Crystal  Symmetry  Method  Result
Co5Ni4Rh  No. 1  r2SCAN  mean Bader basin volume (Co) 10.5 Å³; mean Bader basin volume (Ni) 10.8 Å³; mean Bader basin volume (Rh) 14.5 Å³
B2 MnRh  -  r2SCAN  mean Bader basin volume (Mn) 10.4 Å³; mean Bader basin volume (Rh) 17.5 Å³
La5B3O13  No. 176  r2SCAN  mean Bader basin volume (La) 17.9 Å³; mean Bader basin volume (B) 1.2 Å³; mean Bader basin volume (O) 13.5 Å³
Sc5Se7  No. 12  r2SCAN  mean Bader basin volume (Sc) 11.1 Å³; mean Bader basin volume (Se) 30.2 Å³
NaAg2CeCl6  P21/c  r²SCAN+U  mean Bader basin volume (Na) 9.3 Å³; mean Bader basin volume (Ag) 21.7 Å³; mean Bader basin volume (Ce) 20.1 Å³; mean Bader basin volume (Cl) 30.6 Å³
Cs4HF3  No. 221  r²SCAN+rVV10  mean Bader basin volume (Cs) 36.5 Å³; mean Bader basin volume (H) 15.9 Å³; mean Bader basin volume (F) 18.0 Å³
BaSiTeO6  No. 149  r2SCAN  mean Bader basin volume (Ba) 25.7 Å³; mean Bader basin volume (Si) 2.6 Å³; mean Bader basin volume (Te) 8.7 Å³; mean Bader basin volume (O) 14.7 Å³
Ni9Ge4B2  I-42m  r2SCAN  mean Bader basin volume (Ni) 10.5 Å³; mean Bader basin volume (Ge) 13.6 Å³; mean Bader basin volume (B) 7.0 Å³
Ba2ZnIn4Ga3  No. 115  r2SCAN  mean Bader basin volume (Ba) 28.2 Å³; mean Bader basin volume (Zn) 21.4 Å³; mean Bader basin volume (In) 27.3 Å³; mean Bader basin volume (Ga) 24.4 Å³
CaAl2Si3O10·3H2O  No. 9  r2SCAN  mean Bader basin volume (Ca) 12.3 Å³; mean Bader basin volume (Al) 3.5 Å³; mean Bader basin volume (H) 2.0 Å³; mean Bader basin volume (Si) 2.7 Å³; mean Bader basin volume (O) 18.2 Å³
La4YSb5  I4/m  r²SCAN+rVV10  mean Bader basin volume (La) 24.2 Å³; mean Bader basin volume (Y) 17.9 Å³; mean Bader basin volume (Sb) 44.6 Å³
Sr11Os4O24  No. 88  r2SCAN  mean Bader basin volume (Sr) 16.1 Å³; mean Bader basin volume (Os) 9.6 Å³; mean Bader basin volume (O) 13.8 Å³
In7SnBi2  P-1  r²SCAN+rVV10  mean Bader basin volume (In) 26.2 Å³; mean Bader basin volume (Sn) 28.4 Å³; mean Bader basin volume (Bi) 32.5 Å³
Zr2TiZn6  No. 191  r2SCAN  mean Bader basin volume (Zr) 15.5 Å³; mean Bader basin volume (Ti) 12.5 Å³; mean Bader basin volume (Zn) 17.3 Å³
CaRh2Ga  No. 194  r2SCAN  mean Bader basin volume (Ca) 13.2 Å³; mean Bader basin volume (Rh) 21.1 Å³; mean Bader basin volume (Ga) 14.0 Å³
Cu2ZnSiTe2Se2  No. 5  r2SCAN  mean Bader basin volume (Cu) 15.9 Å³; mean Bader basin volume (Zn) 16.1 Å³; mean Bader basin volume (Si) 13.6 Å³; mean Bader basin volume (Te) 35.0 Å³; mean Bader basin volume (Se) 29.3 Å³